Calculated properties

| Crystal | Symmetry | Theory | Remark | Formation energy referenced to the P4/mmm phases of NbVMn2 and TaVMn2 [meV/atom] |
|---|---|---|---|---|
| Ta2NbV3Mn6 | Cmmm | AM05 | doubtful: it includes the strain energy of another functional's geometry | 0.381 |